{"formula": "CsRbO2", "sg": "C2221", "case": "C2 configuration, 75% heteroatomic pairs", "xc": "r2SCAN", "energy relative to the C2/c order [meV/atom]": 0.322}